First-principles data

Calculations on RaCoOsO₆ in P312, No. 149 with DFT-HSE06 yield a max. abs. magnetic moment per Os atom (within atomic spheres) of 0.45 μB.

With r2SCAN and r2SCAN+rVV10, we obtain for Sr2SiSe4 in Ama2 (remark: signs depend on the cell's orientation) an electrooptic constant r23 of 1.97 pm/V, an electrooptic constant r51 of -1.93 pm/V, an electrooptic constant r42 of 1.92 pm/V, an electrooptic constant r13 of -1.80 pm/V and an electrooptic constant r33 of 1.42 pm/V.

Calculations on RbAm(NH₂)₃ in C2/c, No. 15 with DFT-r2SCAN yield a mean Rb Bader volume of 28.7 Å3, a mean Am Bader volume of 22.7 Å3, a mean N Bader volume of 19.2 Å3 and a mean H Bader volume of 5.6 Å3.

With DFT-PBEsol, we obtain for LuInOSe2 in P4/nmm a lowest optical-branch frequency at the BZ center (negative for an imaginary mode) of 23.13 cm^-1.

With DFT-PBEsol, we obtain for the I_Se defect (site 1 of 3) in Cd₄Hg₂S₃Se₃ in Pmm2, No. 25 (on 1 of 6 sublattice sites) a substitution energy of 0.80 eV.

With DFT-r2SCAN, we obtain for AuIn₂S₃Cl in R3̄m, No. 166 an E_hull of 48 meV per atom, a crystal binding energy relative to isolated atoms of 3.33 eV atom⁻¹, a theoretical density of 5.69 g/cm³ and a SOC-corrected formation energy of -0.703 eV atom⁻¹.

Calculations on a (0001)-oriented surface of mercury (Hg) in P6/mmm, No. 191 (top layer Hg, then 2 Hg and, on the other side, top layer 2 Hg, then Hg) with DFT-r2SCAN yield a surface energy averaged over both terminations of 0.23 J/m^2 and a mean surface stress (fxx + fyy)/2 (tension positive) of 0.1 N/m.

With DFT-r2SCAN, we obtain for ordered KLiSe₀.₅Te₀.₅ in P4mm, No. 99 (+2.4% uniaxial deformation along [110]) a calculated VBM–CBM gap of 2.98 eV.